DFT results

| crystal | space group | system | functional | theoretical smallest direct gap [eV] | measured |
|---|---|---|---|---|---|
| GaAl2P2As | #156 | - | HSE06 | 2.592 | - |
| diamond cubic Si | #227 | at 8 GPa | GW (G₀W₀@PBE) | 3.225 | Si (Fd-3m) at ambient pressure: smallest direct gap 3.5 eV (single crystal, approximate) |
| Na2Zn2O3 | #14 | -2.4% biaxial strain in the (100) plane | HSE06@PBE | 2.874 | - |
| HfTiO4 | #164 | - | HSEsol | 5.020 | - |